First-principles data

Formula	Space group	Method	Result
tetragonal Rb7O2Cl3	I4/mmm, no. 139	r2SCAN+rVV10 shifted to the HSE06 gap	ordinary refractive index at 589 nm 1.59; n (E ∥ c, λ = 589 nm) 1.75
rhombohedral NaFeO3	R-3, no. 148	r2SCAN+U shifted to the HSE06 gap	ordinary refractive index at 589 nm 3.26; n (E ∥ c, λ = 589 nm) 2.62
ZrSnSeS3	Pmn21	r2SCAN+rVV10 shifted to the HSE06 gap	n_a(589 nm) 3.62; refractive index n_b at 589 nm 3.51; n (E ∥ c, λ = 589 nm) 2.85
Li2GeTeO6	R3	r2SCAN shifted to the HSE06 gap	ordinary refractive index at 589 nm 1.86; n (E ∥ c, λ = 589 nm) 1.79
orthorhombic ZnNiFeO(PO4)2	Pnma, no. 62	r2SCAN+U shifted to the HSE06 gap	n_a(589 nm) 1.72; refractive index n_b at 589 nm 1.35; n (E ∥ c, λ = 589 nm) 1.48
CaPtGeO6	P-31c	r2SCAN shifted to the HSE06 gap	ordinary refractive index at 589 nm 1.63; n (E ∥ c, λ = 589 nm) 0.92
monoclinic K2Na2IO6	C2/m, no. 12	r2SCAN shifted to the HSE06 gap	n(589 nm) at 44° from the a axis 1.45; refractive index n_b at 589 nm 0.95; refractive index n for 589 nm light polarised at 22° to the c axis 1.72
monoclinic Ga2I3	P2_1/c, no. 14	r2SCAN+rVV10 shifted to the HSE06 gap	refractive index n for 589 nm light polarised at 46° to the c axis 2.50; n(589 nm) at 13° from the a axis 2.54; refractive index n_b at 589 nm 2.57
tetragonal CuInAt4	I-4, no. 82	r2SCAN+rVV10 shifted to the HSE06 gap	ordinary refractive index at 589 nm 2.84; n (E ∥ c, λ = 589 nm) 2.88
Ag2AsHSe4	P1	r2SCAN shifted to the HSE06 gap	refractive index for 589 nm light polarised at an angle of 16° to the b-axis 3.41; n(589 nm) at 43° from the a axis 3.46; n(589 nm) at 49° from the a axis 4.07
orthorhombic KH2SCl	Pmma, no. 51	r2SCAN+rVV10 shifted to the HSE06 gap	n_a(589 nm) 1.55; refractive index n_b at 589 nm 1.62; n (E ∥ c, λ = 589 nm) 1.65
monoclinic Cs3ErY2Te6	C2/m, no. 12	r2SCAN+rVV10 shifted to the HSE06 gap	refractive index along c* at a wavelength of 589 nm 2.60; n_a(589 nm) 2.78; refractive index n_b at 589 nm 2.78
triclinic C18H12ClN2O2Rh	P-1, no. 2	r2SCAN+rVV10 shifted to the HSE06 gap	n(589 nm) at 32° from the a axis 1.74; refractive index for 589 nm light polarised at an angle of 9° to the b-axis 2.07; refractive index n for 589 nm light polarised at 7° to the c axis 2.73
monoclinic YWN3	P2_1/m, no. 11	r2SCAN shifted to the HSE06 gap	refractive index n for 589 nm light polarised at 32° to the c axis 2.62; n(589 nm) at 51° from the a axis 2.78; refractive index n_b at 589 nm 2.81
tetragonal CaAgBiF6	P4_2nm, no. 102	r2SCAN shifted to the HSE06 gap	ordinary refractive index at 589 nm 1.59; n (E ∥ c, λ = 589 nm) 1.63
monoclinic Li3Y2PuS6	C2/m, no. 12	r2SCAN shifted to the HSE06 gap	refractive index at 589 nm nearly normal to the ab plane 2.25; refractive index n_b at 589 nm 2.42; n(589 nm) at 6° from the a axis 2.42
trigonal SnAs4Se7	P-3m1, no. 164	r2SCAN+rVV10 shifted to the HSE06 gap	ordinary refractive index at 589 nm 5.86; n (E ∥ c, λ = 589 nm) 7.72
AgCuF3	P63/mmc	r2SCAN shifted to the HSE06 gap	ordinary refractive index at 589 nm 1.74; n (E ∥ c, λ = 589 nm) 1.95
triclinic C26H24Cl6N2O2Pt	P-1, no. 2	r2SCAN+rVV10 shifted to the HSE06 gap	n(589 nm) at 22° from the a axis 1.77; refractive index n for 589 nm light polarised at 43° to the c axis 2.10; refractive index for 589 nm light polarised at an angle of 28° to the b-axis 2.33
orthorhombic KLi2BO3	Pnma, no. 62	r2SCAN shifted to the HSE06 gap	n_a(589 nm) 1.55; refractive index n_b at 589 nm 1.58; n (E ∥ c, λ = 589 nm) 1.56
RbTl2NpCl6	R3	r2SCAN+rVV10 shifted to the HSE06 gap	ordinary refractive index at 589 nm 1.78; n (E ∥ c, λ = 589 nm) 1.77
monoclinic Na2HfS3	C2/m, no. 12	r2SCAN shifted to the HSE06 gap	refractive index along c* at a wavelength of 589 nm 2.37; refractive index n_b at 589 nm 2.52; n_a(589 nm) 2.54
triclinic C36H28N2NiO2	P-1, no. 2	r2SCAN+rVV10 shifted to the HSE06 gap	refractive index for 589 nm light polarised at an angle of 60° to the b-axis 1.63; n(589 nm) at 27° from the a axis 2.14; refractive index for 589 nm light polarised at an angle of 34° to the b-axis 2.30
monoclinic Tl2Zn2CrSe4	C2/m, no. 12	r2SCAN+rVV10 shifted to the HSE06 gap	refractive index n_b at 589 nm 3.02; refractive index n for 589 nm light polarised at 28° to the c axis 3.07; n(589 nm) at 45° from the a axis 3.31
CsPbScCl6	P312	r2SCAN+rVV10 shifted to the HSE06 gap	ordinary refractive index at 589 nm 1.79; n (E ∥ c, λ = 589 nm) 1.73
tetragonal BaPbBr2F2	P4mm, no. 99	r2SCAN shifted to the HSE06 gap + SOC	ordinary refractive index at 589 nm 2.11; n (E ∥ c, λ = 589 nm) 2.02
tetragonal Cs4MnS4	P4_2/nmc, no. 137	r2SCAN+rVV10 shifted to the HSE06 gap	ordinary refractive index at 589 nm 2.08; n (E ∥ c, λ = 589 nm) 2.40
C4H8Br4O2Sn	Pbcn	r2SCAN+rVV10 shifted to the HSE06 gap	n_a(589 nm) 1.92; refractive index n_b at 589 nm 1.83; n (E ∥ c, λ = 589 nm) 1.86
monoclinic Cs3Ba2PaS6	C2/m, no. 12	r2SCAN+rVV10 shifted to the HSE06 gap	refractive index along c* at a wavelength of 589 nm 2.12; refractive index n_b at 589 nm 2.16; n_a(589 nm) 2.16
monoclinic RbKSiTeS2	C2/m, no. 12	r2SCAN+rVV10 shifted to the HSE06 gap	refractive index n_b at 589 nm 1.95; refractive index n for 589 nm light polarised at 23° to the c axis 2.06; n(589 nm) at 15° from the a axis 2.19
orthorhombic Rb2TeSe2	Cmc2_1, no. 36	r2SCAN+rVV10 shifted to the HSE06 gap	n_a(589 nm) 3.94; refractive index n_b at 589 nm 2.24; n (E ∥ c, λ = 589 nm) 3.02
monoclinic Sr3IrO6	P2_1/c, no. 14	r2SCAN shifted to the HSE06 gap	n(589 nm) at 24° from the a axis 2.48; refractive index n_b at 589 nm 2.54; refractive index n for 589 nm light polarised at 11° to the c axis 2.69